Simulation summary

| compound | symmetry | functional | static dielectric constant ε_0 |
|---|---|---|---|
| Ag2GeF6 | P21/c | DFT (r2SCAN) | 6.1 |